Simulation summary

formula, symmetry, system, functional, remark, result
Na2HgSiS3Se, Cm, on the lattice of Ag2HgSiS3Se, evGW0@PBEsol, -, computed minimum direct band gap 3.008 eV
CdSnSbP, Cc, -, r2SCAN+rVV10, "may be too low, without LO-TO splitting", maximum phonon wavenumber 326 cm-1